Computed values

According to r²SCAN+rVV10, monoclinic Zn3Te2Se [Cc] (temperature: 300 K) has a median MFP of heat-carrying phonons of 150 nm, a median vg (heat carriers) of 2.1 km/s and a median lifetime of the phonons responsible for heat conduction of 68 ps.

At the AM05 level, Zr4TaC5 [I4/m] (remark: doubtful: it includes the strain energy of another functional's geometry) shows a formation energy per atom of -0.9 eV atom⁻¹.

According to hybrid DFT (HSE06), trigonal ZnCoIrO6 [P-31c] has a theoretical smallest valence-to-conduction band separation at the same k-point of 0.45 eV.

At the HSE06+SOC level, rhombohedral As2Se2S [R-3m] shows a thermoelectric power of the undoped crystal at 600 K with density-of-states scattering of -635 μV K⁻¹ and a thermoelectric power of the undoped crystal at 900 K with density-of-states scattering of -418 μV K⁻¹.

At the DFT (r2SCAN) level, monoclinic K2CaPu3O12 [C2/m] shows a net spin moment of 0.2 Bohr magnetons per atom.

According to DFT (r2SCAN), monoclinic CsCoHfS3 [P2_1/m] has a Bader volume averaged over Cs sites of 35.5 Å3, a Bader volume averaged over Co sites of 12.6 Å3, a Bader volume averaged over Hf sites of 12.3 Å3 and a Bader volume averaged over S sites of 28.0 Å3.

According to DFT (PBEsol), tetragonal Zr2NiSi2 [P4/mbm] has a lowest optical phonon frequency at Γ (imaginary shown as negative) of 95.65 cm^-1, a phonon resistivity ρph perpendicular to c at T = 300 K of 60.10 micro-ohm cm, a phonon-limited electrical resistivity ρc at 300 K of 60.66 micro-ohm cm, a λep of 0.323 and an electron MFP at 300 K of 5.050 nm.

At the DFT (r2SCAN) level, tetragonal V4SbSe8 [I-4m2] shows a volume of 23 A^3/atom.

At the revTPSS level, rhombohedral potassium lanthanum sulfide (KLaS2) [R-3m] (+3% [1-100] uniaxial strain, lateral dimensions fixed) shows an energy difference ΔE with respect to the unstrained lattice of 6.218 meV/atom and a uniaxial stress (+ tensile, − compressive) of 2.289 GPa.

At the r²SCAN+rVV10 level, monoclinic Cs2HgSnI4 [C2/m] shows a first-neighbor distance r(Sn–I) of 3.16 Å and a first-neighbor distance r(Cs–Hg) of 3.79 Å.

At the HSE06+D3 level, monoclinic Ga2SeS [P2_1/m] shows a volume of 24 A^3/atom.

According to r²SCAN+SOC, valence-band holes in tetragonal ZrOTe [P4/nmm] (remark: The undoped crystal's own electrons and holes change the coefficient by 10 μV/K or more up to 10¹⁸ per cm³ at 600 K and up to 10¹⁹ at 900 K, and the second set's often at heavier doping and lower temperature too. Those values hang on the gap, and on giving electrons and holes the same relaxation time. r2SCAN usually makes a gap too narrow. HSE06 gives these bands a gap of 1.04 eV) has a Seebeck coefficient α for a doping density of 1e+18/cm³ at 900 K of 246 μV K⁻¹, a Seebeck coefficient α for a doping density of 1e+19/cm³ at 900 K of 377 μV K⁻¹, a Seebeck coefficient α for a doping density of 1e+20/cm³ at 900 K of 285 μV K⁻¹ and a Seebeck coefficient α for a doping density of 1e+21/cm³ at 900 K of 133 μV K⁻¹.

At the Eliashberg theory (on r²SCAN's linear response, with PBEsol's spin-orbit correction) level, Ra2Pd2Au [Cmcm] shows an electronic heat capacity coefficient calculated with r2SCAN, after any correction for spin-orbit interaction of 5.20 mJ/(mol K²), an anisotropic Eliashberg Tc (r2SCAN, with any spin-orbit correction) of 0.0 K, an electron-phonon coupling strength from r²SCAN with any correction for spin-orbit interaction of 0.21, an isotropic Eliashberg Tc (r2SCAN, SOC-corrected where applicable) of 0.0 K, a product λ⟨ω²⟩ of EPC constant and mean square phonon frequency of 16 meV² and a logarithmic average phonon frequency ω_log in r2SCAN, including any spin-orbit correction of 7.0 meV.

At the DFT (r2SCAN) level, trigonal Pd2TlSe3 [P-3m1] shows a theoretical largest Eg near the Fermi energy of 0.244 eV and a theoretical HOMO-LUMO gap of 0.244 eV.

According to r²SCAN+rVV10, CsLiGa2I8 [R-3] has a Bader volume averaged over Cs sites of 41.5 Å3, a Bader volume averaged over Li sites of 4.3 Å3, a Bader volume averaged over Ga sites of 15.4 Å3 and a Bader volume averaged over I sites of 48.7 Å3.

According to DFT (r2SCAN), cubic VRhSn [F-43m] has a static dielectric constant κ of 44.